Simulation summary

cubic ZrPtPb [F-43m, cubic]
functional: r²SCAN
unit cell volume: 270.1 Å³
number of formula units Z: 4